{"formula": "Nb2SiC", "sg": "#194", "case": "(20-21) facet", "xc": "r2SCAN meta-GGA", "surface energy [J/m2]": 2.16}